1. La5 Ru1 Se4 (space group I4/m): r²SCAN+rVV10 single-crystal elastic constant C11 138 GPa, single-crystal elastic constant C12 47.7 GPa, single-crystal elastic constant C13 25.2 GPa, single-crystal elastic constant C33 107 GPa, single-crystal elastic constant C44 23.1 GPa, single-crystal elastic constant C66 34.7 GPa
2. P4 Pd4 Y3 (space group Immm): r2SCAN single-crystal elastic constant C44 57.0 GPa, single-crystal elastic constant C55 60.4 GPa, single-crystal elastic constant C66 77.6 GPa
3. ordered YSn0.5Ge0.5 (space group P2_1/m): r2SCAN single-crystal elastic constant C44 77.8 GPa, single-crystal elastic constant C55 49.9 GPa, single-crystal elastic constant C66 35.4 GPa, single-crystal elastic constant C15 -14.4 GPa, single-crystal elastic constant C25 16.0 GPa, single-crystal elastic constant C35 5.1 GPa
4. Ag2 Ge1 S1 Se2 (space group Cmc2_1): r²SCAN+rVV10 single-crystal elastic constant C11 55.3 GPa, single-crystal elastic constant C12 47.5 GPa, single-crystal elastic constant C13 36.0 GPa, single-crystal elastic constant C22 83.9 GPa, single-crystal elastic constant C23 46.1 GPa, single-crystal elastic constant C33 83.4 GPa
5. Sr3Pd2Bi3 (space group Cmcm): r²SCAN+rVV10 single-crystal elastic constant C11 95.7 GPa, single-crystal elastic constant C12 33.3 GPa, single-crystal elastic constant C13 41.7 GPa, single-crystal elastic constant C22 83.9 GPa, single-crystal elastic constant C23 29.2 GPa, single-crystal elastic constant C33 87.9 GPa
6. Mo2 Nb6 Ta1 (space group C2/m): r2SCAN single-crystal elastic constant C11 279 GPa, single-crystal elastic constant C12 143 GPa, single-crystal elastic constant C13 157 GPa, single-crystal elastic constant C22 299 GPa, single-crystal elastic constant C23 156 GPa, single-crystal elastic constant C33 270 GPa
7. Ge7 Zr10 (space group P-31m): r2SCAN single-crystal elastic constant C11 254 GPa, single-crystal elastic constant C12 81.6 GPa, single-crystal elastic constant C13 69.2 GPa, single-crystal elastic constant C33 225 GPa, single-crystal elastic constant C44 69.1 GPa, single-crystal elastic constant C15 14.5 GPa
8. Nd1 S2 (space group P2_1/c): r2SCAN single-crystal elastic constant C11 159 GPa, single-crystal elastic constant C12 57.9 GPa, single-crystal elastic constant C13 45.7 GPa, single-crystal elastic constant C22 129 GPa, single-crystal elastic constant C23 49.5 GPa, single-crystal elastic constant C33 133 GPa
9. α-BiBr (space group C2/m): r²SCAN+rVV10 single-crystal elastic constant C44 4.3 GPa, single-crystal elastic constant C55 8.4 GPa, single-crystal elastic constant C66 16.4 GPa, single-crystal elastic constant C15 0.3 GPa, single-crystal elastic constant C25 1.1 GPa, single-crystal elastic constant C35 1.6 GPa
10. Au1 Ba2 Pd2 (space group Immm): r2SCAN single-crystal elastic constant C11 93.3 GPa, single-crystal elastic constant C12 51.7 GPa, single-crystal elastic constant C13 35.0 GPa, single-crystal elastic constant C22 79.6 GPa, single-crystal elastic constant C23 34.3 GPa, single-crystal elastic constant C33 80.1 GPa
11. Bi1 O4 Y1 (space group C2/c): r2SCAN single-crystal elastic constant C44 50.0 GPa, single-crystal elastic constant C55 85.7 GPa, single-crystal elastic constant C66 48.1 GPa, single-crystal elastic constant C15 9.1 GPa, single-crystal elastic constant C25 -4.2 GPa, single-crystal elastic constant C35 -29.3 GPa
12. Ge1 Lu2 O5 (space group P2_1/c): r2SCAN single-crystal elastic constant C11 230 GPa, single-crystal elastic constant C12 129 GPa, single-crystal elastic constant C13 46.2 GPa, single-crystal elastic constant C22 294 GPa, single-crystal elastic constant C23 102 GPa, single-crystal elastic constant C33 196 GPa
13. Co1 Ge2 Zr6 (space group P-62m): r2SCAN single-crystal elastic constant C11 199 GPa, single-crystal elastic constant C12 71.9 GPa, single-crystal elastic constant C13 106 GPa, single-crystal elastic constant C33 144 GPa, single-crystal elastic constant C44 67.9 GPa
14. MnFeS3 (space group P21/m): r2SCAN single-crystal elastic constant C11 97.8 GPa, single-crystal elastic constant C12 27.8 GPa, single-crystal elastic constant C13 33.8 GPa, single-crystal elastic constant C22 121 GPa, single-crystal elastic constant C23 29.0 GPa, single-crystal elastic constant C33 116 GPa
15. ordered NbSe1.5S0.5 (space group P3m1): r²SCAN+rVV10 single-crystal elastic constant C11 160 GPa, single-crystal elastic constant C12 56.1 GPa, single-crystal elastic constant C13 11.3 GPa, single-crystal elastic constant C33 43.7 GPa, single-crystal elastic constant C44 12.7 GPa, single-crystal elastic constant C14 0.2 GPa
16. Co3 Pt4 W2 (space group C2/m): r2SCAN single-crystal elastic constant C11 422 GPa, single-crystal elastic constant C12 226 GPa, single-crystal elastic constant C13 159 GPa, single-crystal elastic constant C22 367 GPa, single-crystal elastic constant C23 213 GPa, single-crystal elastic constant C33 402 GPa
17. Cu3 Ga1 La2 Zn4 (space group P-4m2): r2SCAN single-crystal elastic constant C11 127 GPa, single-crystal elastic constant C12 39.8 GPa, single-crystal elastic constant C13 80.2 GPa, single-crystal elastic constant C33 91.9 GPa, single-crystal elastic constant C44 21.4 GPa, single-crystal elastic constant C66 -0.2 GPa
18. triclinic Ag2Mo2O7: r2SCAN single-crystal elastic constant C11 157 GPa, single-crystal elastic constant C12 55.3 GPa, single-crystal elastic constant C13 68.9 GPa, single-crystal elastic constant C22 57.3 GPa, single-crystal elastic constant C23 49.0 GPa, single-crystal elastic constant C33 101 GPa
19. Fe1 La2 Si3 (space group Fmmm): r2SCAN single-crystal elastic constant C11 199 GPa, single-crystal elastic constant C12 43.6 GPa, single-crystal elastic constant C13 45.0 GPa, single-crystal elastic constant C22 144 GPa, single-crystal elastic constant C23 43.5 GPa, single-crystal elastic constant C33 200 GPa
20. Mg3 N6 Ta1 Zr2 (space group C2/m): r2SCAN single-crystal elastic constant C44 129 GPa, single-crystal elastic constant C55 169 GPa, single-crystal elastic constant C66 164 GPa, single-crystal elastic constant C15 -2.5 GPa, single-crystal elastic constant C25 15.7 GPa, single-crystal elastic constant C35 40.0 GPa
21. Ni1 Sc1 (space group Cmcm): r2SCAN single-crystal elastic constant C44 42.0 GPa, single-crystal elastic constant C55 44.4 GPa, single-crystal elastic constant C66 27.3 GPa
22. Nb3 Ta2 W1 (space group Cmmm): r2SCAN single-crystal elastic constant C44 39.4 GPa, single-crystal elastic constant C55 37.7 GPa, single-crystal elastic constant C66 64.4 GPa
23. Br4 K2 Zn1 (space group P2_1/m): r²SCAN+rVV10 single-crystal elastic constant C44 6.6 GPa, single-crystal elastic constant C55 9.9 GPa, single-crystal elastic constant C66 1.2 GPa, single-crystal elastic constant C15 -6.7 GPa, single-crystal elastic constant C25 0.9 GPa, single-crystal elastic constant C35 4.6 GPa
24. Mo1 O6 Sr4 (space group C2/c): r²SCAN+U single-crystal elastic constant C46 10.5 GPa